DFT results

With Boltzmann equation in r²SCAN, we obtain for TmAgTe2 [P-3m1] a mean width of the phonons, as a share of their frequency, at 300 K by the Boltzmann equation in r2SCAN of 12.26 %.
Calculations on KCaBiCl6 [P-31c] with Boltzmann equation in r²SCAN yield a mean width of the phonons, as a share of their frequency, at 300 K by the Boltzmann equation in r2SCAN of 9.55 %.
With Boltzmann equation in r²SCAN, we obtain for Mn2GaGe2N5 [C222] (temperature: 300) a mean width of the phonons, as a share of their frequency, at 300 K by the Boltzmann equation in r2SCAN of 0.50 % and a share of the lattice thermal conductivity that is tunnelling between modes at 300 K by the Boltzmann equation in r2SCAN of 0.68 %.